When ScNiZn3Bi4 in P21/m is calculated with r2SCAN+rVV10, the volume of the conventional unit cell (36 atoms) is 828.0 Å³.
When ZrWFe2 in P4/mmm is calculated with rMS-RPBEl, the volume of the conventional unit cell (4 atoms) is 58.92 Å³.
We ran DFT-PBEsol on Ga3NAs2 in P3m1 and found that its volume of the conventional unit cell is 112.3 Å³ and its number of atoms in the cell is 6.
We ran DFT-PBEsol on RbAuO2 in C2/m and found that its volume of the conventional unit cell (Z = 2) is 146.1 Å³ and its volume per atom is 18.26 Å³.
When MgZnO2 in P-4m2 is calculated with PW91, the volume of the conventional unit cell is 49.30 Å³ and the number of formula units Z is 1.
We ran r2SCAN+rVV10 on Ba8NSe3S3 in R-3m and found that its volume of the conventional unit cell (hexagonal axes) is 1594 Å³, its number of formula units Z is 3 and its volume per atom is 35.42 Å³.
When Sm2Pt3Ge5 in Ibam is calculated with DFT-r2SCAN, the volume of the conventional unit cell is 755.6 Å³ and the number of formula units Z is 4.
When Ag2MnSnS4 in I-4 is calculated with DFT-PBEsol, the volume of the conventional unit cell (16 atoms) is 360.3 Å³ and the volume per atom is 22.52 Å³.